First-principles data

Formula; Space group; Theory; Volume per atom [Å³/atom]
tetragonal VRu₂Ga; P4₂/mmc; PET-MAD-S 1.6 (machine-learned potential); 13